formula, symmetry, system, functional, DMFT gap in the paramagnetic phase [eV], maximum single-axis long-lived local moment of the paramagnetic phase from DMFT [Bohr magnetons], max. local √⟨m_z²⟩ (DMFT) [Bohr magnetons]
orthorhombic C₄FeGd₂Mn, Pmm2, "double counting: following, kelvin: 600", "PBEsol+DMFT at 600 K, paramagnetic", 0.0, 2.0, 2.68